Calculated properties

r²SCAN+rVV10 predicts that a chemically disordered alloy of ZnSnP0.75Sb1.25 (No. 122) has a cell volume per atom of 27.5 Å^3/atom.

r²SCAN+rVV10 gives TaN(10-11) (P-62m)/BaCO3(101) (remark: this method failed a lab check: work of separation) a work of separation (WoS) of 1.18 J/m^2.

r²SCAN+rVV10 predicts that Rb2NaInI4 (No. 10) has an E above hull of 38 meV atom⁻¹, a cohesive energy (E_coh) of 2.72 eV per atom, a calculated density of 3.96 g/cm³ and a formation energy E_f calculated with spin–orbit coupling (SOC) of -1.301 eV per atom.

DFT-r2SCAN gives Mg6Pd (No. 63) an electronic DOS at the Fermi energy of 0.35 per eV per atom.

DFT-r2SCAN predicts that MgS2 (No. 205) has a magnetization M of 0.00 μB/atom.

DFT-PBEsol gives IrIn2BiO8 (No. 65) ((001)-plane biaxial strain: +1.6%, cell clamped out of plane) a density of electronic states g(E) within roughly 0.4 eV on either side of the Fermi level of 0.292 states/eV per atom, a spin polarisation in the vicinity of the Fermi level of 10.64 %, a highest spin magnetic moment among all atomic sites of 0.808 Bohr magnetons, a strain energy of 5.825 meV atom⁻¹ and a mean biaxial stress (tension positive) of 4.847 GPa.

DFT-r2SCAN gives K4CuZn3F12 (No. 229) an E above hull of 11 meV atom⁻¹, a cohesive energy (E_coh) of 3.83 eV per atom and a calculated density of 4.04 g/cm³.

WC gives Zr3Zn (No. 47) a density of electronic states g(E) within roughly 0.2 eV on either side of the Fermi level of 0.960 states/eV per atom.

r²SCAN+rVV10 predicts that GeSe(001)/MoO3(100) has a work of separation (WoS) of 0.327 J/m^2, a shortest interfacial contact distance of 2.73 Å and an interface dipole barrier of -1.64 eV.

HSE06+SOC gives electrons in BeSiAsP (Cc) a thermopower S with 1e+18 carriers/cm³ at 300 K of -493 μV/K, a thermopower S with 1e+19 carriers/cm³ at 300 K of -297 μV/K, a thermopower S with 1e+20 carriers/cm³ at 300 K of -121 μV/K and a thermopower S with 1e+21 carriers/cm³ at 300 K of -34 μV/K.

Experimentally, Cu4SnS4 (Pnma) has a formation enthalpy of -327.7 kJ/mol (298 K, EMF). DFT-r2SCAN predicts that Cu4SnS4 (No. 14) has an enthalpy of formation of -0.34 eV per atom.

DFT-HSE06 gives Ag3Co2Cl8 (No. 12) a computed bandgap Eg for a single spin orientation of 3.57 eV.

DFT-r2SCAN gives spinel MgV2O4 (Fd-3m) (+3% biaxial strain in the (001) plane) (remark: not the ground state; doubtful: the result may have an error that comes from the set-up or the analysis) a wavenumber of the lowest-lying optical phonon at the Brillouin zone centre (negative if imaginary) of -1426 cm⁻¹.

DFT-r2SCAN predicts that Zr4Ti3 (No. 176) has a lightness (L*) of 82, an a* value of -1, a CIELAB b* of 1 and a C* of 2.

DFT-r2SCAN predicts that the (111) surface of Mg3Nb2O8 (C2/m) (ending in half a plane of O over half a plane of O and Mg) has an offset of occupied surface levels above the VB edge of 0.85 eV and an average surface stress (fxx + fyy)/2 (positive in tension) of 0.5 N/m.

r²SCAN+rVV10 gives the (102) surface of Cd2TeSe (I-42d) (ending in Cd over Cd2Te2Se2) a specific surface energy of 0.41 J/m^2.

DFT-HSE06 gives a (010)-oriented surface of fergusonite GdNbO4 (outermost layer 2 O, subsurface Gd, from the bulk band edges) a VBM depth below vacuum of 8.30 eV.

r²SCAN+rVV10 gives Ag2SnSe2S (Cmc21) a calculated density of 5.57 g/cm³, an energy relative to the most stable decomposition products of 38 meV atom⁻¹ and a cohesive energy (E_coh) of 3.29 eV per atom.

r²SCAN+rVV10 gives Nb3Pt(111)/hexagonal BN(0001) (remark: this method failed a lab check: work of separation) a work of separation (WoS) of 0.69 J/m^2.

DFT-r2SCAN gives Ca3Ni4Zn2 (C2/m) an unscreened Drude plasma frequency ħω_p of 4.02 eV, a smallest principal value of unscreened ħω_p of 3.16 eV, a lowest bulk plasmon energy of 7.74 eV, a −Re(ε)/Im(ε) at a wavelength of 633 nm of 0.36, a solar-weighted absorptance of an optically thick sample of 40 % and a visible transmittance T_vis at a film thickness of 10 nm of 32 %.

In experiments on Mn2(SO4)3 (R-3), the density is 3.24 g/cm³ (hexagonal). r²SCAN+U gives Mn2(SO4)3 (No. 148) an E above hull of 14 meV atom⁻¹ and a calculated density of 3.03 g/cm³.

DFT-r2SCAN predicts that Nb3AsTe3 (No. 176) has a sum of the elastic compliance constants s11 and s12 at 0 K of 8.30 1/TPa, a s13(0 K) of -3.35 1/TPa and a s33(0 K) of 11.4 1/TPa.

r²SCAN+rVV10 shifted to the HSE06 gap gives CsRbNpCl6 (P-31c) a no(589 nm) of 1.68 and an index of refraction along c at a wavelength of 589 nm of 1.66.

r²SCAN+rVV10 predicts that Zn4(C2O4)(PO4)2·2H2O (No. 14) has an E above hull of 24 meV atom⁻¹, a cohesive energy (E_coh) of 4.73 eV per atom and a calculated density of 3.72 g/cm³.

DFT (LDA) gives CoPtAgCu (Pmm2) a density of electronic states g(E) within roughly 0.2 eV on either side of the Fermi level of 1.157 states/eV per atom, a ⟨vF⟩ of 2.639 10⁵ m/s, a spin polarisation in the vicinity of the Fermi level of -62.02 % and a highest spin magnetic moment among all atomic sites of 1.600 Bohr magnetons.

PBEsol+DMFT predicts that a 2D sheet of VSe2H (bilayer, 180° twist, Se on top of H) has a max. long-lived d moment (PM state) of 0.000 Bohr magnetons and an instantaneous d-shell moment (maximum over sites) of 1.755 Bohr magnetons.

r²SCAN+SOC gives Na2NiO2 (Cmc21) a spin-orbit-induced spin splitting in the valence band of 0.00 meV and a SOC-induced conduction-band spin splitting of 2 meV.

HSEsol predicts that a (100)-cut slab of Rb2NbO3F (approx. thickness 10 Å, Cs instead of the outermost Rb) has a VBM depth below vacuum of 4.55 eV.

r²SCAN+rVV10 gives CH3N5 (P212121) a carbon electric field gradient (Vzz) of -1.54 ×10²¹ V/m² and an EFG asymmetry parameter η at the C site of 0.91.

G0W0 from r²SCAN predicts that Sn2As2Te5 (No. 164) has a bandgap calculated with G0W0 of 0.33 eV.

DFT-r2SCAN predicts that HfNb2Si2 (P4/mbm) has an ε1 at 633 nm of 4.4 and an imaginary part of the relative permittivity at 633 nm of 23.

DFT-r2SCAN gives ordered CaTiGe0.25Si0.75O5 (No. 1) (remark: signs depend on the cell's orientation) a SHG coefficient d14 of 0.27 pm/V, a SHG coefficient d31 of 0.22 pm/V, a SHG coefficient d13 of -0.13 pm/V and a SHG coefficient d33 of 0.12 pm/V.